Calculations on HgCd2Se3 (Cc) with DFT (r2SCAN) yield a total magnetic moment of 0.00 μB per formula unit.
Calculations on TaFe4As2 (P4_2/mnm) with DFT (r2SCAN) yield a magnetic moment per formula unit of 9.29 μB.